* Re2TaAl5Ti (Cm): PET-OMat-S (machine-learned potential) wavenumber of the lowest-lying optical phonon at the Brillouin zone centre (negative if imaginary) 77.03 cm^-1
* BaSeSO6 (R3): PET-OMAD-S+D3(BJ) (machine-learned potential) wavenumber of the lowest-lying optical phonon at the Brillouin zone centre (negative if imaginary) 34.74 cm^-1
* NiNbZrSi3 (Amm2): HSE wavenumber of the lowest-lying optical phonon at the Brillouin zone centre (negative if imaginary) 122.4 cm^-1
* InRuBa2O6 (Fm-3m), under biaxial strain of +1% in the (111) plane: GGA-PBEsol (remark: not the ground state) wavenumber of the lowest-lying optical phonon at the Brillouin zone centre (negative if imaginary) -60.90 cm^-1
* CsI2 (C2/m), under +4.5% shear between [010] and [100]: MACE-MPA-0+D3(BJ) (machine-learned potential) wavenumber of the lowest-lying optical phonon at the Brillouin zone centre (negative if imaginary) 17.92 cm^-1
* Zn3Hg3Mg2S8 (P3m1): GGA-PBEsol wavenumber of the lowest-lying optical phonon at the Brillouin zone centre (negative if imaginary) 17.53 cm^-1, phonon thermal conductivity κph in the plane normal to c at 300 K 2.732 W/(m K)
* Ti4GaSiN2 (P-6m2): GGA-PBEsol wavenumber of the lowest-lying optical phonon at the Brillouin zone centre (negative if imaginary) 108.1 cm^-1, basal-plane ρe-ph at 300 K 18.83 μΩ·cm, phonon resistivity ρph parallel to c at T = 300 K 41.15 μΩ·cm, λe-ph 0.341, electron MFP at 300 K 6.285 nm
* BeCsBrCl2 (Cc), -1.2% axial strain in the [100] direction: GGA-PBEsol wavenumber of the lowest-lying optical phonon at the Brillouin zone centre (negative if imaginary) 32.95 cm^-1, orientationally averaged electronic relative permittivity εr,∞ 2.702, long-wavelength refractive index n∞ averaged over polarisation directions 1.644